Simulation summary

| Compound | Space group | Method | Result |
|---|---|---|---|
| Fe1 Ta1 Te2 | Cm, monoclinic | r²SCAN+rVV10 | density-of-states mass m$_{d}$* for holes 3.7 m₀; effective DOS N$_{v}$ (T = 300 K) 1.7e+20 per cm³; valence-band separation E$_{v1}$ − E$_{v2}$ within the VBM spin channel 0.17 eV |
| C$_{4}$H$_{12}$N$_{2}$O$_{8}$P$_{2}$Zn$_{2}$ | P-1, triclinic | r²SCAN+rVV10 | density-of-states mass m$_{d}$* for holes 14 m₀; effective DOS N$_{v}$ (T = 300 K) 1.3e+21 per cm³; energy offset between the first and second valence bands 0.05 eV |
| Cl6 Mn1 Tc1 | C2, monoclinic | r²SCAN+U+rVV10 | density-of-states mass m$_{d}$* for holes 16 m₀; effective DOS N$_{v}$ (T = 300 K) 1.7e+21 per cm³; valence-band separation E$_{v1}$ − E$_{v2}$ within the VBM spin channel 0.01 eV |
| CaThBr6 | C2/m | r²SCAN+rVV10 | density-of-states mass m$_{d}$* for holes 4.4 m₀; effective DOS N$_{v}$ (T = 300 K) 2.4e+20 per cm³; energy offset between the first and second valence bands 0.06 eV |
| C$_{7}$H$_{4}$AgNO$_{2}$S$_{2}$ | P2$_{1}$/c, monoclinic | r²SCAN+rVV10 | density-of-states mass m$_{d}$* for holes 6.0 m₀; effective DOS N$_{v}$ (T = 300 K) 3.7e+20 per cm³; energy offset between the first and second valence bands 0.00 eV |
| NaClO$_{4}$·2H$_{2}$O | P-1, triclinic | r²SCAN+rVV10 | density-of-states mass m$_{d}$* for holes 16 m₀; effective DOS N$_{v}$ (T = 300 K) 1.6e+21 per cm³; energy offset between the first and second valence bands 0.00 eV |
| Bi10 Ca2 O17 | P1, triclinic | r²SCAN+rVV10 | density-of-states mass m$_{d}$* for holes 10 m₀; effective DOS N$_{v}$ (T = 300 K) 8.3e+20 per cm³; energy offset between the first and second valence bands 0.01 eV |
| LiNO2·H2O | #14 | r²SCAN+rVV10 | density-of-states mass m$_{d}$* for holes 16 m₀; effective DOS N$_{v}$ (T = 300 K) 1.5e+21 per cm³; energy offset between the first and second valence bands 0.00 eV |
| RbSnH | P21/m | r²SCAN+rVV10 | density-of-states mass m$_{d}$* for holes 2.3 m₀; effective DOS N$_{v}$ (T = 300 K) 9e+19 per cm³; energy offset between the first and second valence bands 0.40 eV |
| At1 Lu1 Te1 | Pmmn, orthorhombic | r²SCAN+rVV10 | density-of-states mass m$_{d}$* for holes 0.64 m₀; effective DOS N$_{v}$ (T = 300 K) 1.3e+19 per cm³; energy offset between the first and second valence bands 0.09 eV |
| C$_{4}$H$_{6}$FO$_{6}$Tb | C2/m, monoclinic | r²SCAN+rVV10 | density-of-states mass m$_{d}$* for holes 10 m₀; effective DOS N$_{v}$ (T = 300 K) 8.5e+20 per cm³; energy offset between the first and second valence bands 0.00 eV |
| Br1 Li1 O3 | P2$_{1}$, monoclinic | r²SCAN+rVV10 | density-of-states mass m$_{d}$* for holes 5.1 m₀; effective DOS N$_{v}$ (T = 300 K) 2.9e+20 per cm³; energy offset between the first and second valence bands 0.15 eV |
| CoC$_{4}$N$_{2}$H$_{4}$Cl$_{2}$ | Cmmm, orthorhombic | r²SCAN+rVV10 | density-of-states mass m$_{d}$* for holes 13 m₀; effective DOS N$_{v}$ (T = 300 K) 1.2e+21 per cm³; valence-band separation E$_{v1}$ − E$_{v2}$ within the VBM spin channel 0.00 eV |